Simulation summary

formula & space group & case & functional & remark & result \\
\hline
PbRhH₂F₈ & C2/m & - & r2SCAN+rVV10 shifted to the HSE06 gap & - & refractive index at 589 nm (along c) 1.58; refractive index at 589 nm (at 19° from b) 1.75; refractive index at 589 nm (at 23° from a) 1.79 \\
SrNbO3 & P4/mbm & - & r²SCAN & - & interband ε2 (3 eV) 0.52; interband ε2 (5 eV) 1.5 \\
tetragonal SnO₂ (100)/rock-salt NdN (100) & - & - & r2SCAN+rVV10 with HSE06 band edges & 4f levels left out & valence offset (film less substrate) -3.27 eV; conduction offset (film less substrate) -0.917 eV \\
MAX-phase Zr₂GaC & - & - & HISS & - & density of states within about 0.2 eV of the Fermi level 0.232 states/eV per atom \\
rutile GeO2 & P42/mnm & vacancy of Ge next to a vacancy of O & HSE & v_Ge–v_O can rearrange into a lower defect & transition level above valence band (-1/-2) 1.56 eV; transition level below conduction band (-1/-2) 2.18 eV \\
CuPdTe₃ & P3m1 & NM calculation & r2SCAN+rVV10 & - & density 7.22 g/cm³; cohesive energy 3.40 eV/atom; states at Fermi level 0.335 per eV per atom \\
RuIrGa₂ & Fm3̄m & - & r²SCAN & - & volume 13.6 Å³/atom \\
ScV2Ga4 & I4/mmm & - & r²SCAN & - & states at the Fermi level 0.42 per eV per atom \\